{"compound": "sabinaite (Na4Zr2TiO4(CO3)4)", "method": "r²SCAN", "effective mass of holes normal to the (100) plane [m0]": 5.1, "hole effective mass along [010] [m0]": 11, "hole effective mass along [001] [m0]": 14}
{"compound": "AgSnAsTe3", "space_group": "P2_1/m", "method": "r²SCAN+rVV10", "tellurium 5p occupation number per atom": 4.3, "occupied Te 5p band centre relative to the VBM [eV]": -2.67}